Formula; Space group; System; Functional; Remark; Surface electron affinity [eV]
Si2SeS3; Cm; (20-1) surface, ending in S over Se, from the bulk band edges; hybrid DFT (HSE06); -; 3.1
Cs2NaMnF6(11-1); C2/m, #12; top layer Cs, then F, from the bulk band edges; r2SCAN+U; -; 3.0
Li4BaBi2(10-10); R-3m, #166; 7.0 Å film; r2SCAN+D3(BJ); doubtful: the cells may differ in a second way, such as a distortion that only some of them made, so their differences needn't come from the stated change; 2.9
Sc2V4O9; P2/c; (001) surface, ending in V over 3 O and Sc, from the bulk band edges; hybrid DFT (HSE06); -; 2.5
Mg4Se3S(010); Pmn21, #31; top layer Mg2Se2, then Mg2SeS, from the bulk band edges; hybrid DFT (HSE06); -; 3.1
BiSeBr; P63mc, #186; 2D sheet, 4 layers; HSE06+D3; doubtful; 5.8
Ca6GaN5; P63/mcm; (10-12) surface, ending in Ca over N, Ca and CaN, from the bulk band edges; DFT (r2SCAN); -; 1.8
CrO3(010); Ama2, #40; top layer O, then O, from the bulk band edges; r2SCAN+rVV10; -; 6.5